Sc4C3 in I-43d
functional: r²SCAN shifted to the HSE06 gap
direct optical absorption coefficient α at λ = 589 nm: 21 per μm
photovoltaic efficiency limit of a 0.5 μm film from direct optical transitions: 31.2 %

ScInTeO6 in P-31c
functional: DFT-r2SCAN
magnitude of the In quadrupole coupling constant: 18.5 MHz
highest ν_NQR(In): 3.09 MHz
Vzz(Te): 2.02 ×10²¹ V/m²
asymmetry parameter of the electric field gradient at Te: 0.00
Vzz(O): 11.6 ×10²¹ V/m²
asymmetry parameter of the electric field gradient at O: 0.58